## YZnPO [R-3m]
r2SCAN meta-GGA results
principal EFG component V_zz at the Y site: -0.028 ×10²¹ V/m²
Y-site field-gradient asymmetry parameter: 0.00
principal EFG component V_zz at the Zn site: 3.58 ×10²¹ V/m²
Zn-site field-gradient asymmetry parameter: 0.00
Zn quadrupolar coupling magnitude: 10.6 MHz
highest Zn NQR frequency: 3.17 MHz

## K2CeGe2O6 [C2/m]
r²SCAN+U results
principal EFG component V_zz at the Ge site: -2.67 ×10²¹ V/m²
Ge-site field-gradient asymmetry parameter: 0.27
Ge quadrupolar coupling magnitude: 12.7 MHz
highest Ge NQR frequency: 2.10 MHz

## C24H16Cl2Cu2N2O2 [P-1]
r²SCAN+rVV10 results
principal EFG component V_zz at the N site: -5.28 ×10²¹ V/m²
N-site field-gradient asymmetry parameter: 0.33
N quadrupolar coupling magnitude: 2.61 MHz
highest N NQR frequency: 2.18 MHz
principal EFG component V_zz at the Cu site: 8.73 ×10²¹ V/m²
Cu-site field-gradient asymmetry parameter: 0.77

## La3Mg2Pt2AuIn [Amm2]
r2SCAN meta-GGA results
principal EFG component V_zz at the Mg site: 0.68 ×10²¹ V/m²
Mg-site field-gradient asymmetry parameter: 0.15
Mg quadrupolar coupling magnitude: 3.28 MHz
highest Mg NQR frequency: 0.979 MHz
principal EFG component V_zz at the In site: -2.97 ×10²¹ V/m²
In-site field-gradient asymmetry parameter: 0.81

## NaSn3SbTe5 [R3m]
r²SCAN+rVV10 results
principal EFG component V_zz at the Na site: -0.094 ×10²¹ V/m²
Na-site field-gradient asymmetry parameter: 0.00
Na quadrupolar coupling magnitude: 0.235 MHz
highest Na NQR frequency: 0.118 MHz

## Y8Ge3CTe4 [R-3m]
r²SCAN+rVV10 results
principal EFG component V_zz at the Ge site: 1.80 ×10²¹ V/m²
Ge-site field-gradient asymmetry parameter: 0.69
Ge quadrupolar coupling magnitude: 8.53 MHz
highest Ge NQR frequency: 1.37 MHz
principal EFG component V_zz at the C site: 0.33 ×10²¹ V/m²
C-site field-gradient asymmetry parameter: 0.00

## Ba2Pd2In [C2/c]
r2SCAN meta-GGA results
principal EFG component V_zz at the Ba site: -10.3 ×10²¹ V/m²
Ba-site field-gradient asymmetry parameter: 0.88
Ba quadrupolar coupling magnitude: 58.6 MHz
highest Ba NQR frequency: 32.9 MHz
principal EFG component V_zz at the Pd site: 11.0 ×10²¹ V/m²
Pd-site field-gradient asymmetry parameter: 0.44

## Sc2Ir3Ga [P-3m1]
r2SCAN meta-GGA results
principal EFG component V_zz at the Ga site: -0.40 ×10²¹ V/m²
Ga-site field-gradient asymmetry parameter: 0.00
Ga quadrupolar coupling magnitude: 1.64 MHz
highest Ga NQR frequency: 0.821 MHz

## TiSnS4 [C2/m]
r²SCAN+rVV10 results
principal EFG component V_zz at the Ti site: 1.61 ×10²¹ V/m²
Ti-site field-gradient asymmetry parameter: 0.70
Ti quadrupolar coupling magnitude: 9.64 MHz
highest Ti NQR frequency: 1.96 MHz
principal EFG component V_zz at the Sn site: 5.77 ×10²¹ V/m²
Sn-site field-gradient asymmetry parameter: 0.09

## ScVSi [Pnma]
r2SCAN meta-GGA results
principal EFG component V_zz at the Sc site: -0.91 ×10²¹ V/m²
Sc-site field-gradient asymmetry parameter: 0.13
Sc quadrupolar coupling magnitude: 4.82 MHz
highest Sc NQR frequency: 1.03 MHz
principal EFG component V_zz at the V site: 2.36 ×10²¹ V/m²
V-site field-gradient asymmetry parameter: 0.16

## AgMg(CO3)2 [P-1]
r2SCAN meta-GGA results
principal EFG component V_zz at the Ag site: -12.2 ×10²¹ V/m²
Ag-site field-gradient asymmetry parameter: 0.16
principal EFG component V_zz at the Mg site: -1.09 ×10²¹ V/m²
Mg-site field-gradient asymmetry parameter: 0.41
Mg quadrupolar coupling magnitude: 5.27 MHz
highest Mg NQR frequency: 1.53 MHz

## Fr2Ag2ZrTe4 [C222]
r²SCAN+rVV10 results
principal EFG component V_zz at the Fr site: -8.53 ×10²¹ V/m²
Fr-site field-gradient asymmetry parameter: 0.23
principal EFG component V_zz at the Zr site: -0.097 ×10²¹ V/m²
Zr-site field-gradient asymmetry parameter: 0.52
Zr quadrupolar coupling magnitude: 0.411 MHz
highest Zr NQR frequency: 0.118 MHz

## elpasolite Cs2NaErCl6
r²SCAN+rVV10 results
principal EFG component V_zz at the Cs site: 0.00 ×10²¹ V/m²
principal EFG component V_zz at the Na site: 0.00 ×10²¹ V/m²
principal EFG component V_zz at the Er site: 0.00 ×10²¹ V/m²
principal EFG component V_zz at the Cl site: 3.40 ×10²¹ V/m²
Cl-site field-gradient asymmetry parameter: 0.00
Cl quadrupolar coupling magnitude: 6.72 MHz

## ZrPd9Ga2 [P4/mmm]
r2SCAN meta-GGA results
principal EFG component V_zz at the Zr site: -0.10 ×10²¹ V/m²
Zr-site field-gradient asymmetry parameter: 0.00
Zr quadrupolar coupling magnitude: 0.411 MHz
highest Zr NQR frequency: 0.123 MHz
principal EFG component V_zz at the Ga site: 0.13 ×10²¹ V/m²
Ga-site field-gradient asymmetry parameter: 0.00

## Ca2Au9Sn [R-3m]
r2SCAN meta-GGA results
principal EFG component V_zz at the Ca site: 0.35 ×10²¹ V/m²
Ca-site field-gradient asymmetry parameter: 0.00
Ca quadrupolar coupling magnitude: 0.341 MHz
highest Ca NQR frequency: 0.073 MHz
principal EFG component V_zz at the Sn site: -11.1 ×10²¹ V/m²
Sn-site field-gradient asymmetry parameter: 0.00

## Na2LiMgH5 [Cmc2_1]
r2SCAN meta-GGA results
principal EFG component V_zz at the Li site: -0.095 ×10²¹ V/m²
Li-site field-gradient asymmetry parameter: 0.21
Li quadrupolar coupling magnitude: 0.092 MHz
highest Li NQR frequency: 0.046 MHz
principal EFG component V_zz at the Mg site: -0.68 ×10²¹ V/m²
Mg-site field-gradient asymmetry parameter: 0.06

## Na2Au3TlAs2 [R-3m]
r2SCAN meta-GGA results
principal EFG component V_zz at the Na site: 0.01 ×10²¹ V/m²
Tl-site field-gradient asymmetry parameter: 0.00
As-site field-gradient asymmetry parameter: 0.00

## YScPt2 [P4/mmm]
r2SCAN meta-GGA results
principal EFG component V_zz at the Y site: -2.83 ×10²¹ V/m²
Y-site field-gradient asymmetry parameter: 0.00
principal EFG component V_zz at the Sc site: 0.85 ×10²¹ V/m²
Sc-site field-gradient asymmetry parameter: 0.00
Sc quadrupolar coupling magnitude: 4.50 MHz
highest Sc NQR frequency: 0.965 MHz

## LiTlMoCl6 [C2]
r²SCAN+U+rVV10 results
principal EFG component V_zz at the Li site: 0.035 ×10²¹ V/m²
Li-site field-gradient asymmetry parameter: 0.20
Li quadrupolar coupling magnitude: 0.034 MHz
highest Li NQR frequency: 0.017 MHz
principal EFG component V_zz at the Tl site: -4.86 ×10²¹ V/m²
Tl-site field-gradient asymmetry parameter: 0.60

## Sr2Ag2In [C2/c]
r2SCAN meta-GGA results
principal EFG component V_zz at the Sr site: 2.55 ×10²¹ V/m²
Sr-site field-gradient asymmetry parameter: 0.52
Sr quadrupolar coupling magnitude: 18.8 MHz
highest Sr NQR frequency: 3.07 MHz
principal EFG component V_zz at the Ag site: 12.9 ×10²¹ V/m²
Ag-site field-gradient asymmetry parameter: 0.18

## K2PdCl4 [P4/mmm]
r²SCAN+rVV10 results
principal EFG component V_zz at the K site: 0.36 ×10²¹ V/m²
K-site field-gradient asymmetry parameter: 0.60
K quadrupolar coupling magnitude: 0.522 MHz
highest K NQR frequency: 0.276 MHz
principal EFG component V_zz at the Cl site: 17.5 ×10²¹ V/m²
Cl-site field-gradient asymmetry parameter: 0.10

## CaCuMg6O8 [P4/mmm]
r²SCAN+U results
principal EFG component V_zz at the Ca site: 2.78 ×10²¹ V/m²
Ca-site field-gradient asymmetry parameter: 0.00
Ca quadrupolar coupling magnitude: 2.75 MHz
highest Ca NQR frequency: 0.588 MHz
principal EFG component V_zz at the Cu site: 18.7 ×10²¹ V/m²
Cu-site field-gradient asymmetry parameter: 0.00

## Ru2RhGa3 [Cmmm]
r2SCAN meta-GGA results
principal EFG component V_zz at the Ru site: -2.15 ×10²¹ V/m²
Ru-site field-gradient asymmetry parameter: 0.10
Ru quadrupolar coupling magnitude: 23.9 MHz
highest Ru NQR frequency: 7.15 MHz
principal EFG component V_zz at the Rh site: 4.23 ×10²¹ V/m²
Rh-site field-gradient asymmetry parameter: 0.24

## SrRuZnP [P4/nmm]
r2SCAN meta-GGA results
principal EFG component V_zz at the Sr site: -6.89 ×10²¹ V/m²
Sr-site field-gradient asymmetry parameter: 0.00
Sr quadrupolar coupling magnitude: 50.8 MHz
highest Sr NQR frequency: 8.47 MHz
principal EFG component V_zz at the Ru site: 6.48 ×10²¹ V/m²
Ru-site field-gradient asymmetry parameter: 0.00

## Hf6MoAl [I4/mmm]
r2SCAN meta-GGA results
principal EFG component V_zz at the Mo site: -0.82 ×10²¹ V/m²
Mo-site field-gradient asymmetry parameter: 0.00
Mo quadrupolar coupling magnitude: 0.436 MHz
highest Mo NQR frequency: 0.131 MHz
principal EFG component V_zz at the Al site: 0.01 ×10²¹ V/m²

## Ba2AgO2F [R-3m]
r2SCAN meta-GGA results
principal EFG component V_zz at the Ag site: -23.9 ×10²¹ V/m²
Ag-site field-gradient asymmetry parameter: 0.00
principal EFG component V_zz at the Ba site: 21.0 ×10²¹ V/m²
Ba-site field-gradient asymmetry parameter: 0.00
Ba quadrupolar coupling magnitude: 120 MHz
highest Ba NQR frequency: 59.8 MHz

## Pd8Sb2As [C2/m]
r2SCAN meta-GGA results
principal EFG component V_zz at the Sb site: 3.52 ×10²¹ V/m²
Sb-site field-gradient asymmetry parameter: 0.14
Sb quadrupolar coupling magnitude: 46.3 MHz
highest Sb NQR frequency: 13.8 MHz
principal EFG component V_zz at the As site: -5.21 ×10²¹ V/m²
As-site field-gradient asymmetry parameter: 0.53

## Y3MgRu [Fmmm]
r2SCAN meta-GGA results
principal EFG component V_zz at the Mg site: -0.45 ×10²¹ V/m²
Mg-site field-gradient asymmetry parameter: 0.31
Mg quadrupolar coupling magnitude: 2.17 MHz
highest Mg NQR frequency: 0.638 MHz
principal EFG component V_zz at the Ru site: 11.0 ×10²¹ V/m²
Ru-site field-gradient asymmetry parameter: 0.80

## SrRhIrSi2 [I-4m2]
r2SCAN meta-GGA results
principal EFG component V_zz at the Sr site: -5.35 ×10²¹ V/m²
Sr-site field-gradient asymmetry parameter: 0.00
Sr quadrupolar coupling magnitude: 39.5 MHz
highest Sr NQR frequency: 6.58 MHz
Rh-site field-gradient asymmetry parameter: 0.00

## Y2S2BrCl [Pmm2]
r²SCAN+rVV10 results
principal EFG component V_zz at the Br site: -8.37 ×10²¹ V/m²
Br-site field-gradient asymmetry parameter: 0.16
Br quadrupolar coupling magnitude: 62.5 MHz
highest Br NQR frequency: 31.4 MHz
principal EFG component V_zz at the Cl site: -3.62 ×10²¹ V/m²
Cl-site field-gradient asymmetry parameter: 0.79

## FeTiTe2 [Pmna]
r²SCAN+rVV10 results
principal EFG component V_zz at the Fe site: 8.15 ×10²¹ V/m²
Fe-site field-gradient asymmetry parameter: 0.25
principal EFG component V_zz at the Ti site: 5.11 ×10²¹ V/m²
Ti-site field-gradient asymmetry parameter: 0.22
Ti quadrupolar coupling magnitude: 30.5 MHz
highest Ti NQR frequency: 6.51 MHz

## NaIO2F2 [Cmcm]
r2SCAN meta-GGA results
principal EFG component V_zz at the F site: 12.7 ×10²¹ V/m²
F-site field-gradient asymmetry parameter: 0.17